dysprosium diselenide (DySe2) [P4/nmm, no. 129]
functional: r2SCAN + SOC
remark: The undoped crystal's own electrons and holes change the coefficient by 10 μV/K or more up to 10²⁰ per cm³ at 300 K, up to 10²¹ at 600 K and up to 10²¹ at 900 K, and the second set's often at heavier doping and lower temperature too. Those values hang on the overlap, and on giving electrons and holes the same relaxation time. r2SCAN can close a real gap
undoped conductivity σ along lattice vector a divided by scattering time τ at 300 K: 880 ×10¹⁸ per Ω m s
undoped conductivity σ along lattice vector a divided by scattering time τ at 600 K: 880 ×10¹⁸ per Ω m s
undoped conductivity σ along lattice vector a divided by scattering time τ at 900 K: 880 ×10¹⁸ per Ω m s
relaxation-time-normalized electrical conductivity of the undoped crystal parallel to the c axis at 300 K: 2.4 ×10¹⁸ per Ω m s
relaxation-time-normalized electrical conductivity of the undoped crystal parallel to the c axis at 600 K: 2.6 ×10¹⁸ per Ω m s
relaxation-time-normalized electrical conductivity of the undoped crystal parallel to the c axis at 900 K: 2.9 ×10¹⁸ per Ω m s